{"formula": "ordered ScSi₀.₂₅Ge₀.₇₅", "sg": "#8", "xc": "r²SCAN", "mean bond length at the Si site for 2-fold coordination [angstrom]": 2.525, "mean bond length at the Ge site for 2-fold coordination [angstrom]": 2.575}